First-principles data

NaCoS2 (P-1) was studied in r2SCAN, where its cell volume V (8 atoms) equals 163.9 Å³.
Ca₂Zn (I4/mcm) was studied in PET-OMat-S (machine-learned potential) (remark: doubtful: it relaxed to a cell whose proportions differ from the given one's by over 8%), where its cell volume V (Z = 4) equals 370.9 Å³ and its volume per atom equals 30.91 Å³.
Within WC, H₆Rb₃Rh (Fm-3m) is found to have a cell volume V of 641.2 Å³ and a number of formula units Z of 4.
FeCoNi2 (Pmm2) was studied in EAM (force field), where its cell volume V equals 89.19 Å³ and its number of formula units Z equals 2.
Within PET-OMat-S (machine-learned potential), EuNaInHg (P4/nmm) is found to have a cell volume V of 225.6 Å³ and a number of formula units Z of 2.
Within PBE+D3(BJ), alpha-GaLiO₂ is found to have a cell volume V (hexagonal axes) of 107.9 Å³, a number of atoms in the cell of 12 and a volume per atom of 8.991 Å³.
B₈CrW₅ (C2) was studied in MACE-MPA-0 (machine-learned potential), where its cell volume V equals 263.4 Å³ and its number of formula units Z equals 2.
HfMo2O5 (P-1) was studied in r2SCAN, where its cell volume V equals 179.7 Å³ and its number of atoms in the cell equals 16.
B2 RuV was studied in LAK, where its cell volume V equals 27.66 Å³ and its number of formula units Z equals 1.
Within r2SCAN, GaLi₂Te₄Tl (I-4) is found to have a cell volume V of 516.0 Å³, a number of atoms in the cell of 16 and a volume per atom of 32.25 Å³.
Hf₃Ni₂O₁₃Ta₂ (C2/m) was studied in PBE, where its cell volume V equals 532.0 Å³ and its number of formula units Z equals 2.
CdI2-type Br₂Fe was studied in PBE, where its cell volume V (3 atoms) equals 86.70 Å³.
Within SevenNet-0 (machine-learned potential), Cd₂HgS₂Te₆Zn₅ (Amm2) is found to have a cell volume V of 942.7 Å³ and a number of formula units Z of 2.
Within HSE06, HfNdO₆Sb (P312) is found to have a cell volume V (Z = 1) of 126.1 Å³.
Within PET-MAD-S 1.6 (machine-learned potential), FrNa2Li3P2 (R-3m) is found to have a cell volume V (hexagonal axes) of 614.1 Å³, a number of formula units Z of 3 and a volume per atom of 25.59 Å³.
CdCoF4 (Cmmm) was studied in PET-OMat-S (machine-learned potential), where its cell volume V (12 atoms) equals 168.3 Å³.
Within LDA, CdPSe₃ (R-3) is found to have a cell volume V (hexagonal axes, 30 atoms) of 701.9 Å³ and a volume per atom of 23.40 Å³.
Ba₃CaTe₄ (Cmmm) was studied in LDA, where its cell volume V equals 607.6 Å³ and its number of formula units Z equals 2.
Within r2SCAN, CLi₂N₂Re₂ (P6₃/mmc) is found to have a cell volume V (14 atoms) of 153.4 Å³ and a volume per atom of 10.96 Å³.
O₆S₂Sn (P-3m1) was studied in LDA, where its cell volume V equals 127.6 Å³, its number of formula units Z equals 1 and its volume per atom equals 14.17 Å³.
Within r²SCAN+rVV10, Hf₄N₅Na (R-3m) is found to have a cell volume V (hexagonal axes) of 362.1 Å³ and a number of atoms in the cell of 30.
Within HSE06, Au₂CaSb₂Sr₃ (P-4m2) is found to have a cell volume V of 238.1 Å³ and a number of formula units Z of 1.
Within r2SCAN, AlLaO₃ (Imma) is found to have a cell volume V of 218.1 Å³ and a number of atoms in the cell of 20.
Within r²SCAN+rVV10, CaGaBr (P4/nmm) is found to have a cell volume V of 151.3 Å³, a number of atoms in the cell of 6 and a volume per atom of 25.21 Å³.